First-principles data

1. diamond-cubic Ge: LAK unit cell volume 194.3 Å³, number of atoms in the cell 8, volume per atom 24.29 Å³
2. Sb$_{3}$AsTe$_{6}$ [P2$_{1}$/m]: r2SCAN+rVV10 volume of the unit cell 672.2 Å³, number of formula units Z 2, volume per atom 33.61 Å³
3. Nb$_{5}$AlSn$_{3}$ [Imm2]: r2SCAN unit cell volume (18 atoms) 350.5 Å³
4. Cs2PdHgCl6 [I4/mmm]: PW91 unit cell volume (Z = 2) 626.1 Å³
5. Ni$_{3}$Sb [P6$_{3}$/mmc]: PET-OMat-S (machine-learned potential) unit cell volume 103.1 Å³, number of formula units Z 2
6. CaOsSi [P4/nmm]: r2SCAN cell volume V (Z = 2) 121.4 Å³, volume per atom 20.24 Å³
7. Na2HgTiO4 [Amm2]: r2SCAN+rVV10 unit-cell volume (Z = 2) 231.5 Å³
8. Tl$_{3}$VSe$_{2}$S$_{2}$ [Fmm2]: HSE06 conventional cell volume (Z = 4) 933.9 Å³